Calculated properties

Formula & Symmetry & Method & Result \\
\hline
Ta₄W & I4/m & r2SCAN & imaginary part of the dielectric function at 633 nm 14 \\
CaLa₄Te₅ & I4/m & r2SCAN+rVV10 & real part of the dielectric constant at a wavelength of 633 nm 0.84; imaginary part of the dielectric function at 633 nm 3.5 \\